Simulation summary

At the r2SCAN level, Ag2AuAlF6 (C2/m) shows an electron mass (at 2° from the normal to the bc plane) of 0.56 m_e, an electron mass (along b) of 1.5 m_e and an electron mass (at 2° from c) of 2.7 m_e.
At the HSE06 level, a 2D sheet of B2NP shows a calculated smallest direct gap of 2.811 eV.
At the r2SCAN+rVV10 level, the (100) facet of DySb (Fm-3m) (DySb termination above DySb) shows a work function of 4.17 eV.
According to r2SCAN + spin-orbit coupling, holes in Bi6Ti3TeO18 (P1) (remark: The holes are so heavy that they may hop rather than move in bands, which the calculation assumes) has a highest power factor over relaxation time (300 K) of 10 ×10¹⁰ W/(m K² s), a highest power factor over relaxation time (600 K) of 12 ×10¹⁰ W/(m K² s) and a highest power factor over relaxation time (900 K) of 13 ×10¹⁰ W/(m K² s).